Calculated properties

compound  symmetry  case  theory  remark  result
Rb2KAt3  #164  -  r2SCAN+SOC  -  hole mass (harmonic mean over directions) 0.713 m_e
C10H13NO5  #2  -  r2SCAN+rVV10  -  electron density of states mass 6.8 m_e; effective density of conduction states at 300 K 4.5e+20 per cm³; distance to the next conduction band 0.02 eV; hole mass 3.2 m_e; hole density of states mass 3.7 m_e; effective density of valence states at 300 K 1.8e+20 per cm³
C12H14N2O4SZn  #2  -  r2SCAN+rVV10  -  electrons per atom (filled shells, C 2p) 2.7; band centre from the valence band top (filled shells, C 2p) -5.21 eV; electrons per atom (filled shells, O 2p) 5.0; band centre from the valence band top (filled shells, O 2p) -3.50 eV; electrons per atom (filled shells, S 3p) 2.1; band centre from the valence band top (filled shells, S 3p) -5.04 eV
Sr3YMg4  #123  (100) surface, Sr3Y-terminated, with 4 Mg beneath and, on the other side, terminated by 4 Mg, with Sr3Y beneath  r2SCAN  -  mean surface energy 0.69 J/m²; mean tensile surface stress averaged over directions 0.5 N/m
KGdS4  #125  temperature: 300  HSE06  without scattering by spins  lattice thermal conductivity in its best direction at 300 K by the Boltzmann equation in HSE06 4.18 W/(m K); mean lattice thermal conductivity with one isotope of each element at 300 K by the Boltzmann equation in HSE06 3.31 W/(m K); lattice thermal conductivity along a at 300 K by the Boltzmann equation in HSE06 4.18 W/(m K); lattice thermal conductivity along b at 300 K by the Boltzmann equation in HSE06 4.18 W/(m K); lattice thermal conductivity along c at 300 K by the Boltzmann equation in HSE06 1.51 W/(m K)
Pt8Al2Si  C2/m  -  r2SCAN  -  elastic constant (C44) 75.8 GPa; elastic constant (C55) 47.4 GPa; elastic constant (C66) 85.9 GPa; elastic constant (C15) 7.2 GPa; elastic constant (C25) 26.0 GPa; elastic constant (C35) -10.4 GPa
KLi4NbO5  #2  -  r2SCAN  -  energy above hull 0.0 meV/atom; cohesive energy 4.95 eV/atom; density 3.34 g/cm³
Hf4PtGa  #124  -  r2SCAN  -  net moment 0.0 μB per atom
MgHg2Zn3Te6  #156  -  WC  -  computed smallest direct gap 0.217 eV
CdSn2F6·6H2O  #2  -  r2SCAN+rVV10  -  electrons per atom (filled shells, Cd 4d) 10; band centre from the valence band top (filled shells, Cd 4d) -6.22 eV; electrons per atom (filled shells, Sn 5s) 1.7; band centre from the valence band top (filled shells, Sn 5s) -2.73 eV; electrons per atom (filled shells, Sn 5p) 0.9; band centre from the valence band top (filled shells, Sn 5p) -2.77 eV
Ba2MgGa4Al3  P-4m2  -  r2SCAN  -  unscreened plasma energy of free electrons 3.68 eV; least unscreened plasma energy over polarisations 2.25 eV; lowest plasmon 11.81 eV; sunlight absorbed by an opaque piece 42 %; daylight through a 10 nm film 17 %; width of hyperbolic range 0.00 eV
film of CuTe(001) on Pd(111)  -  -  r2SCAN+rVV10  -  work of separation 1.67 J/m²; shortest distance across 2.55 Å; contact potential -0.555 eV